{"formula": "Ti4Ru5Zn", "sg": "P4/mmm, #123", "xc": "r2SCAN meta-GGA", "ΔE_hull [meV/atom]": 2, "cohesive energy (E_coh) [eV atom⁻¹]": 5.86, "DOS at EF [per eV per atom]": 0.42, "band value of the electronic specific heat coefficient [mJ/(mol K²)]": 10.0, "mass density [g/cm3]": 8.91}
{"formula": "Hf4MoGe3", "sg": "I4/mcm, #140", "xc": "r2SCAN meta-GGA", "ΔE_hull [meV/atom]": 56, "cohesive energy (E_coh) [eV atom⁻¹]": 5.98, "DOS at EF [per eV per atom]": 0.34, "band value of the electronic specific heat coefficient [mJ/(mol K²)]": 6.48, "mass density [g/cm3]": 11.93, "formation energy E_f calculated with spin–orbit coupling (SOC) [eV atom⁻¹]": -0.644}
{"formula": "Ti5Ta2Mo5", "sg": "C2/m, #12", "xc": "r2SCAN meta-GGA", "ΔE_hull [meV/atom]": 78, "cohesive energy (E_coh) [eV atom⁻¹]": 5.68, "DOS at EF [per eV per atom]": 1.24, "band value of the electronic specific heat coefficient [mJ/(mol K²)]": 35.2, "mass density [g/cm3]": 9.14, "formation energy E_f calculated with spin–orbit coupling (SOC) [eV atom⁻¹]": -0.058}
{"formula": "Sc2RuIn", "sg": "P4/mmm, #123", "xc": "r2SCAN meta-GGA", "ΔE_hull [meV/atom]": 0.0, "cohesive energy (E_coh) [eV atom⁻¹]": 4.84, "DOS at EF [per eV per atom]": 0.31, "band value of the electronic specific heat coefficient [mJ/(mol K²)]": 2.88, "mass density [g/cm3]": 6.57}
{"formula": "ScPd6Ga2", "sg": "C2/m, #12", "xc": "r2SCAN meta-GGA", "ΔE_hull [meV/atom]": 83, "cohesive energy (E_coh) [eV atom⁻¹]": 4.48, "DOS at EF [per eV per atom]": 0.39, "band value of the electronic specific heat coefficient [mJ/(mol K²)]": 8.19, "mass density [g/cm3]": 9.91}
{"formula": "ZrTiCo2", "sg": "Cmcm, #63", "xc": "r2SCAN meta-GGA", "ΔE_hull [meV/atom]": 37, "cohesive energy (E_coh) [eV atom⁻¹]": 5.28, "DOS at EF [per eV per atom]": 0.54, "band value of the electronic specific heat coefficient [mJ/(mol K²)]": 5.12, "mass density [g/cm3]": 7.12}
{"formula": "MnFeP2", "sg": "Pmn21", "xc": "r2SCAN meta-GGA", "ΔE_hull [meV/atom]": 42, "cohesive energy (E_coh) [eV atom⁻¹]": 4.13, "DOS at EF [per eV per atom]": 0.42, "band value of the electronic specific heat coefficient [mJ/(mol K²)]": 4.00, "mass density [g/cm3]": 5.91}
{"formula": "CaPb2RuO6", "sg": "R-3, #148", "xc": "r2SCAN meta-GGA", "ΔE_hull [meV/atom]": 36, "cohesive energy (E_coh) [eV atom⁻¹]": 4.70, "DOS at EF [per eV per atom]": 0.20, "band value of the electronic specific heat coefficient [mJ/(mol K²)]": 4.7, "mass density [g/cm3]": 7.85, "formation energy E_f calculated with spin–orbit coupling (SOC) [eV atom⁻¹]": -1.534}